Q: What does HSE06 hybrid DFT give for the Ca–Sn complex (Ca$_\text{Hf}$–Sn$_\text{Hf}$) in baddeleyite-type hafnium oxide (remark: the host may rearrange around Ca_Hf–Sn_Hf(0); the host may rearrange around Ca_Hf(0))?
A: The binding energy of the complex for Fermi level at the host's own trapped hole's level (isolated defects minus complex) is 0.27 eV and the binding energy of the complex for neutral pair from neutral constituents (isolated defects minus complex) is 0.32 eV.

Task: estimate the HSE06 hybrid DFT result for the P–P complex (P$_\text{Si}$–P$_\text{Si}$) in beta-silicon nitride.
Answer: binding energy of the complex for Fermi level at the valence band maximum (isolated defects minus complex) -0.70 eV, binding energy of the complex for Fermi level in the middle of the gap (isolated defects minus complex) -0.70 eV and binding energy of the complex for neutral pair from neutral constituents (isolated defects minus complex) 2.98 eV

Q: What does HSE06 hybrid DFT give for the Mn–O complex (Mn$_\text{Ga}$–O$_\text{N}$) in gallium nitride (GaN)?
A: The binding energy of the complex for Fermi level at the valence band maximum (isolated defects minus complex) is -0.66 eV, the binding energy of the complex for Fermi level in the middle of the gap (isolated defects minus complex) is 0.91 eV, the binding energy of the complex for Fermi level at the conduction band minimum (isolated defects minus complex) is 0.91 eV and the binding energy of the complex for neutral pair from neutral constituents (isolated defects minus complex) is 2.51 eV.

Task: estimate the HSE06 hybrid DFT result for the Cl–Mg complex (Cl$_\text{O}$–Mg$_\text{Al}$) in alpha-alumina.
Answer: binding energy of the complex for Cl$_\text{O}$[+1] + Mg$_\text{Al}$[+1] → (Cl$_\text{O}$–Mg$_\text{Al}$)[+2] (isolated defects minus complex) 1.00 eV and binding energy of the complex for Cl$_\text{O}$[+1] + Mg$_\text{Al}$[-1] → (Cl$_\text{O}$–Mg$_\text{Al}$)[0] (isolated defects minus complex) 0.78 eV

Task: estimate the r2SCAN meta-GGA result for the Si–Ti complex (Si$_\text{Al}$–Ti$_\text{Al}$) in aluminum nitride (AlN).
Answer: binding energy of the complex for Si$_\text{Al}$[+1] + Ti$_\text{Al}$[+1] → (Si$_\text{Al}$–Ti$_\text{Al}$)[+2] (isolated defects minus complex) -0.54 eV, binding energy of the complex for Si$_\text{Al}$[+1] + Ti$_\text{Al}$[0] → (Si$_\text{Al}$–Ti$_\text{Al}$)[+1] (isolated defects minus complex) 0.14 eV and binding energy of the complex for Si$_\text{Al}$[+1] + Ti$_\text{Al}$[-1] → (Si$_\text{Al}$–Ti$_\text{Al}$)[0] (isolated defects minus complex) 0.71 eV

Task: estimate the HSE06 hybrid DFT result for the S–Ni complex (S$_\text{Si}$–Ni$_\text{i}$) in silicon (Si) (remark: S_Si–Ni_i(-1) has rearranged away from the named sites).
Answer: binding energy of the complex for S$_\text{Si}$[0] + Ni$_\text{i}$[0] + e⁻ → (S$_\text{Si}$–Ni$_\text{i}$)[-1] (isolated defects minus complex) 0.72 eV

Task: estimate the r2SCAN meta-GGA result for the Bi–F complex (Bi$_\text{Ge}$–F$_\text{i}$) in germanium (Ge).
Answer: binding energy of the complex for Bi$_\text{Ge}$[+1] + F$_\text{i}$[-1] → (Bi$_\text{Ge}$–F$_\text{i}$)[0] (isolated defects minus complex) 0.48 eV

Q: What does r2SCAN meta-GGA give for the B–vacancy complex (B$_\text{C}$–V$_\text{Si}$) in 4H-silicon carbide (P6$_3$mc, no. 186) (remark: B_C–v_Si(-2) can rearrange into a lower defect; B_C–v_Si can rearrange into a lower defect; v_Si can rearrange into a lower defect)?
A: The binding energy of the complex for B$_\text{C}$[-1] + V$_\text{Si}$[-1] → (B$_\text{C}$–V$_\text{Si}$)[-2] (isolated defects minus complex) is 0.25 eV.

Q: What does r2SCAN meta-GGA give for the F–Fe complex (F$_\text{O}$–Fe$_\text{Ga}$) in beta-gallium oxide (C2/m, no. 12)?
A: The binding energy of the complex for F$_\text{O}$[+1] + Fe$_\text{Ga}$[+1] → (F$_\text{O}$–Fe$_\text{Ga}$)[+2] (isolated defects minus complex) is -0.39 eV, the binding energy of the complex for F$_\text{O}$[+1] + Fe$_\text{Ga}$[0] → (F$_\text{O}$–Fe$_\text{Ga}$)[+1] (isolated defects minus complex) is 0.02 eV and the binding energy of the complex for F$_\text{O}$[+1] + Fe$_\text{Ga}$[-1] → (F$_\text{O}$–Fe$_\text{Ga}$)[0] (isolated defects minus complex) is 0.71 eV.

Task: estimate the HSE06 hybrid DFT result for the Sn–vacancy complex (Sn$_\text{Zn}$–V$_\text{Zn}$) in zinc oxide (ZnO).
Answer: binding energy of the complex for Fermi level at the valence band maximum (isolated defects minus complex) 0.58 eV, binding energy of the complex for Fermi level in the middle of the gap (isolated defects minus complex) 2.21 eV, binding energy of the complex for Fermi level at the conduction band minimum (isolated defects minus complex) 1.99 eV and binding energy of the complex for neutral pair from neutral constituents (isolated defects minus complex) 5.22 eV